{"formula": "monoclinic Mn₄NiO₈", "sg": "#12", "xc": "r2SCAN+U", "constant-volume heat capacity at 50 K [J/(mol K)]": 22, "constant-volume heat capacity at 100 K [J/(mol K)]": 70, "constant-volume heat capacity at 200 K [J/(mol K)]": 172, "constant-volume heat capacity at 298 K [J/(mol K)]": 234, "constant-volume heat capacity at 600 K [J/(mol K)]": 296, "constant-volume heat capacity at 1000 K [J/(mol K)]": 313}
{"formula": "monoclinic Ba₈NiPd₂", "sg": "#12", "xc": "r2SCAN+rVV10", "hull distance [meV/atom]": 78, "E_coh [eV/atom]": 3.03, "N(EF) [per eV per atom]": 0.64, "γ_band [mJ/(mol K²)]": 16.7, "ρ [g/cm³]": 4.40}
{"formula": "tetragonal NiSe₄Y₅ (001) surface", "sg": "#87", "case": "11.4 Å film", "xc": "PBEsol+DMFT", "Sommerfeld constant [mJ/(mol K²)]": 23.23}
{"formula": "tetragonal NiRu₃Sc₄", "sg": "#123", "xc": "r2SCAN", "hull distance [meV/atom]": 0.0, "E_coh [eV/atom]": 5.54, "N(EF) [per eV per atom]": 0.43, "γ_band [mJ/(mol K²)]": 8.08, "ρ [g/cm³]": 6.98}
{"formula": "orthorhombic Ba₂CuS₅Zr", "sg": "#36", "xc": "r2SCAN+rVV10", "hull distance [meV/atom]": 67, "E_coh [eV/atom]": 5.09, "N(EF) [per eV per atom]": 0.40, "γ_band [mJ/(mol K²)]": 8.46, "ρ [g/cm³]": 4.48}
{"formula": "hexagonal ordered ZnGa₀.₅Al₁.₅", "sg": "#194", "xc": "r2SCAN", "hull distance [meV/atom]": 47, "E_coh [eV/atom]": 2.71, "N(EF) [per eV per atom]": 0.31, "γ_band [mJ/(mol K²)]": 2.19, "ρ [g/cm³]": 4.99}
{"formula": "tetragonal Cu₄Ga₂MnSc", "sg": "#123", "xc": "r2SCAN", "hull distance [meV/atom]": 58, "E_coh [eV/atom]": 3.81, "N(EF) [per eV per atom]": 0.29, "γ_band [mJ/(mol K²)]": 5.36, "ρ [g/cm³]": 7.45}
{"formula": "tetragonal Co₄Ir₃ (001) surface", "sg": "#139", "case": "12.2 Å film", "xc": "PBEsol+DMFT", "Sommerfeld constant [mJ/(mol K²)]": 114.10}